Compound & Space group & Case & Theory & C_v (r2SCAN, harmonic, T = 298 K) [J/(mol K)] \\
\hline
Ag1 Cd2 Ga1 Se4 & Cm, #8 & element: Ag & r2SCAN+rVV10, harmonic, at constant volume & 191.2 \\
Cu1 Zn7 & Fm-3m, #225 & - & r2SCAN, harmonic, at constant volume & 192.8 \\